Calculated properties

We ran r2SCAN on ZnAl2SeS3 [P1, triclinic] and found that its energy above hull (E_hull) is 8 meV/atom, its energy of cohesion is 4.01 eV atom⁻¹ and its volumetric mass density is 3.22 g/cm³. We ran r2SCAN+U on BaCoTaO5 [C2/c, monoclinic] and found that its energy above hull (E_hull) is 82 meV/atom, its volumetric mass density is 6.58 g/cm³ and its DFT+SOC formation energy is -2.636 eV atom⁻¹. We ran r2SCAN+U on TlPbFeF6 [P3, trigonal] and found that its energy above hull (E_hull) is 31 meV/atom, its volumetric mass density is 6.79 g/cm³ and its DFT+SOC formation energy is -2.395 eV atom⁻¹. When Ba11W4O23 [P1] is calculated with r2SCAN, the energy above hull (E_hull) is 5 meV/atom, the energy of cohesion is 6.08 eV atom⁻¹, the volumetric mass density is 6.64 g/cm³ and the DFT+SOC formation energy is -2.932 eV atom⁻¹. When NH4I [P4/nmm] is calculated with r2SCAN+rVV10, the energy above hull (E_hull) is 0.0 meV/atom, the energy of cohesion is 3.10 eV atom⁻¹, the volumetric mass density is 3.03 g/cm³ and the DFT+SOC formation energy is -0.495 eV atom⁻¹. In experiments on NH4I (Fm-3m), the formation enthalpy is -201.4 kJ/mol (298 K). In experiments on NH4I (cubic, Fm-3m), the density is 2.514 g/cm³ (298 K). We ran r2SCAN on Ba2LaNbO6 [P2_1/c, monoclinic] and found that its energy above hull (E_hull) is 0.0 meV/atom, its energy of cohesion is 6.44 eV atom⁻¹ and its volumetric mass density is 6.18 g/cm³. We ran r2SCAN+rVV10 on Ba2MgPt [P3m1, trigonal] and found that its energy above hull (E_hull) is 108 meV/atom, its energy of cohesion is 3.55 eV atom⁻¹, its volumetric mass density is 5.05 g/cm³ and its DFT+SOC formation energy is -0.423 eV atom⁻¹. When LiPb2InO6 [R3] is calculated with r2SCAN, the energy above hull (E_hull) is 10 meV/atom, the energy of cohesion is 4.03 eV atom⁻¹, the volumetric mass density is 8.19 g/cm³ and the DFT+SOC formation energy is -1.311 eV atom⁻¹. When Cs3KTe2O8 [P-3m1] is calculated with r2SCAN, the energy above hull (E_hull) is 0.0 meV/atom, the energy of cohesion is 3.69 eV atom⁻¹, the volumetric mass density is 4.35 g/cm³ and the DFT+SOC formation energy is -1.529 eV atom⁻¹. When Li2Mg2TeO6 [C2/m, monoclinic] is calculated with r2SCAN, the energy above hull (E_hull) is 52 meV/atom, the energy of cohesion is 4.52 eV atom⁻¹, the volumetric mass density is 4.14 g/cm³ and the DFT+SOC formation energy is -2.157 eV atom⁻¹. We ran r2SCAN+rVV10 on Al3H7S [P3m1, trigonal] and found that its energy above hull (E_hull) is 73 meV/atom, its energy of cohesion is 2.97 eV atom⁻¹ and its volumetric mass density is 1.37 g/cm³. We ran r2SCAN+U on Ba2PrUO6 [I4/m, tetragonal] (remark: 4f levels left out) and found that its energy above hull (E_hull) is 0.0 meV/atom, its volumetric mass density is 7.12 g/cm³ and its net magnetic moment excluding 4f moments is 0.00 μB per formula unit.